Calculated properties

RbAcSe2 (space group P63/mmc) | r²SCAN+D4 | lowest zone-center optical phonon frequency (negative if imaginary) 26.71 cm^-1 | direction-averaged optical dielectric constant 4.436 | direction-averaged n(0) 2.106 | birefringence (ne − no) -0.208
Ni2RuPdAl4 (space group R-3m) | r2SCAN | unscreened free-carrier plasma energy ħω_p 4.65 eV | minimum unscreened plasma energy over polarizations 4.22 eV | energy of the lowest plasmon mode 19.58 eV | −Re(ε)/Im(ε) at a wavelength of 633 nm 0.57 | opaque-surface solar absorptance α_sol 40 % | daylight transmission at 10 nm thickness 40 %
Sr3SnSe4 (space group P4/mmm) | r²SCAN + spin-orbit coupling (remark: The undoped crystal's own electrons and holes change the coefficient by 10 μV/K or more up to 10¹⁸ per cm³ at 900 K, and the second set's often at heavier doping and lower temperature too. Those values hang on the gap, and on giving electrons and holes the same relaxation time. r2SCAN usually makes a gap too narrow. HSE06 gives these bands a gap of 0.96 eV) | 600 K thermoelectric power (TEP) without doping 37 μV/K | 900 K thermoelectric power (TEP) without doping 17 μV/K
monoclinic PbSnGe4S2Te4 (space group Cm), +1.5% equibiaxial strain in (001) | r2SCAN (remark: without LO-TO splitting) | highest optical phonon frequency at Γ 221 cm^-1
amorphous La2Hf2O7, N on O's site, mean over sites, Fermi level at the valence band's top, against N2 molecules and O2 molecules | HSE06 (remark: this method failed its lab check; a learned potential made the glass) | formation energy E^f[X^q] at q = +1 3.16 eV | formation energy E^f[X^q] at q = 0 5.36 eV | formation energy E^f[X^q] at q = -1 7.56 eV
monoclinic Sc4SbAsTe2 (space group P2/m) | r2SCAN | enthalpy of formation -1.36 eV/atom
corundum-type Ta2Mg4O9 | r2SCAN | calculated direct band gap 4.85 eV
Hf3Sb (space group I-4) | r²SCAN+rVV10 | calculated electronic band gap 0.00 eV
monoclinic ordered In0.25Ga0.75Se (space group Cm), 2D sheet, number of layers: 1 | r²SCAN+D3(BJ) | energy of cleavage 0.26 J/m^2
rhombohedral Rh5Ca6O15 (space group R32) | r2SCAN | in-plane (ab) hole effective mass 8.8 m₀ | hole effective mass along the c axis 3.8 m₀
X1-yttrium oxyorthosilicate, interstitial O (O_i), at the chemical potential limit most favorable to the defect | r²SCAN with HSE06 band edges (remark: further charges may be stable) | midgap formation energy 1.72 eV
hexagonal zinc monoxide (space group P6_3) | HSE06 | calculated electronic band gap 2.54 eV [experimental value: ZnO (wurtzite, P63mc): band gap = 3.2 eV]